Crystal	Symmetry	Theory	Average DOS within approximately ±0.4 eV of the Fermi level [states/eV per atom]
SnGe₄Pb₇	P3m1	r²SCAN	0.521